Simulation summary

LAK gives ilmenite nickel titanium oxide (space group #148) a m_spin(Ni) of 1.68 μB. As measured, it has an ordered moment of 2.25 μB (ilmenite, for Ni).